According to r²SCAN+U, Y2Mn6O9 in C2/m has a D_calc of 5.17 g/cm^3 and an energy above the convex hull of competing phases of 62 meV/atom.